{"formula": "CuGa3Cr8Se16", "sg": "P-4m2", "xc": "r²SCAN", "states at the Fermi level per eV per atom of its element (Cu 3d)": 0.058, "states at the Fermi level per eV per atom of its element (Ga 4s)": 0.12, "states at the Fermi level per eV per atom of its element (Ga 4p)": 0.12, "states at the Fermi level per eV per atom of its element (Cr 3d)": 0.45, "states at the Fermi level per eV per atom of its element (Se 4p)": 0.098}